{"formula": "Zn2V4O9", "sg": "P-1", "case": "share: 40", "xc": "HSE06 with 40% exact exchange", "band gap calculated using HSE06 with 40% Hartree–Fock exchange [eV]": 2.27}